DFT results

r2SCAN and r2SCAN+rVV10 run on K₂LaCl₅ [#62] finished: high-frequency relative permittivity = 2.90, ε_0 − ε_∞ = 3.96, index of refraction = 1.70, birefringence Δn = 0.025, sub-bandgap reflectance = 0.067, α_el = 20.3 Å³ per formula unit
r2SCAN with HSE06 band edges run on Na₃AsS₃ [#198], arsenic-on-sodium antisite, 4a site at (0.31, 0.31, 0.31) (remark: further charges may be stable) finished: (0/2+) transition level above the valence band = 1.45 eV, (0/2+) transition level below the conduction band = 1.98 eV
r2SCAN shifted to the HSE06 gap run on LiVIrGa [F-43m] finished: long-wavelength index of refraction = 5.24, high-frequency relative permittivity = 27.4, optical constant n at 589 nm = 4.14, photon energy at which the direct absorption coefficient reaches 1 μm⁻¹ = 1.19 eV, theoretical absorption onset energy minus bandgap = 0.17 eV, photon energy at which the direct absorption coefficient reaches 10 μm⁻¹ = 1.31 eV
r2SCAN+U+rVV10 run on FeSbO2Cl [P1] finished: E_hull = 28 meV atom⁻¹, ρ_calc = 5.08 g cm⁻³, heat of formation with spin-orbit effects included = -1.405 eV atom⁻¹
PBEsol+DMFT run on CdTiAl₂ [#123] finished: largest persistent d-electron local moment in the paramagnet = 0.143 μ_B, highest instantaneous on-site magnetic moment of the d electrons = 1.689 μ_B, mass enhancement factor = 1.157
DFT (r2SCAN) run on Ca2AgRuO6 [R3] finished: centroid of the phonon DOS = 310 cm⁻¹, Θ_D from the first moment of the phonon DOS = 596 K, zero-point energy (ZPE) = 57.7 meV atom⁻¹, specific heat c_v at 298 K = 0.526 J g⁻¹ K⁻¹
a dielectric-dependent hybrid + SOC run on La₀.₅Bi₀.₅Ga₀.₇₅In₀.₂₅O₃/AgTaO₃ heterostructure grown on LSAT(001) (remark: this method failed a lab check: barrier for electrons) finished: conduction band step from La₀.₅Bi₀.₅Ga₀.₇₅In₀.₂₅O₃ to AgTaO₃ = -0.816 eV
r2SCAN+rVV10 shifted to the HSE06 gap run on KAgPu2Cl8 [P2/m] finished: photon energy at which the direct absorption coefficient reaches 1 μm⁻¹ = 3.88 eV, theoretical absorption onset energy minus bandgap = 0.41 eV, photon energy at which the direct absorption coefficient reaches 10 μm⁻¹ = 4.64 eV, coefficient of direct absorption for 589 nm light = 0.00 per μm, η_max of an ideal 0.5 μm thick solar cell (direct transitions only) = 0.3 %